DFT results

r²SCAN gives BeBrCl₃Cu₂ (Cm, no. 8) a hole mass (harmonic mean over directions) of 1.940 m_e, a highest zone-centre vibration of the computed cell of 530.5 cm⁻¹ and an energy of mixing from BeCu2Cl4 and BeCu2Br4 in the I-42m structure of 2.453 meV/atom.
r²SCAN gives ordered Ta₁.₈Nb₀.₂O₅ (I4̄, no. 82) an elastic constant (C16) of -55.8 GPa.